Calculated properties

formula & symmetry & theory & remark & result \\
\hline
Al$_{4}$As$_{3}$N & Amm2 & GFN1-xTB (tight binding) & doubtful: it relaxed to a cell whose proportions differ from the given one's by over 8% & volume of the conventional unit cell 292.0 Å³; number of formula units Z 2 \\
Ca$_{3}$La$_{3}$Pd$_{2}$PtRh$_{3}$ & C2 & PET-OMat-S (machine-learned potential) & - & volume of the conventional unit cell (24 atoms) 571.4 Å³ \\
AuNaSe$_{2}$ & P2$_{1}$/c & PBE & - & volume of the conventional unit cell 405.6 Å³; number of formula units Z 4; volume per atom 25.35 Å³ \\
CeHgO$_{3}$Rb & C2/m & r2SCAN & - & volume of the conventional unit cell (24 atoms) 536.4 Å³ \\
ordered Hf$_{0.5}$Zr$_{0.5}$O$_{2}$ & C2/m & PBE & - & volume of the conventional unit cell 346.8 Å³; number of atoms in the cell 24 \\
BiS$_{2}$Sc & C2/c & MACE-MPA-0 (machine-learned potential) & - & volume of the conventional unit cell 403.6 Å³; number of formula units Z 4 \\
zinc sulfide & Cmc2$_{1}$ & PBEsol & - & volume of the conventional unit cell 154.0 Å³; number of atoms in the cell 8; volume per atom 19.25 Å³ \\
Mg$_{2}$O$_{3}$Zn & P$\bar{6}$m2 & PBEsol & - & volume of the conventional unit cell 133.6 Å³; number of formula units Z 2 \\
Mn$_{4}$PbTe$_{20}$Y$_{3}$ & Pmm2 & r²SCAN+rVV10 & - & volume of the conventional unit cell (Z = 1) 884.8 Å³; volume per atom 31.60 Å³ \\
ordered LiTlS$_{0.5}$Te$_{1.5}$ & C2 & r2SCAN & - & volume of the conventional unit cell 502.7 Å³; number of atoms in the cell 16 \\
CsSi8H & P2/m & r2SCAN & - & volume of the conventional unit cell 429.8 Å³; number of formula units Z 2; volume per atom 21.49 Å³ \\
LiMgAuSe2 & Pccm & r2SCAN & - & volume of the conventional unit cell 226.7 Å³; number of formula units Z 2; volume per atom 22.67 Å³ \\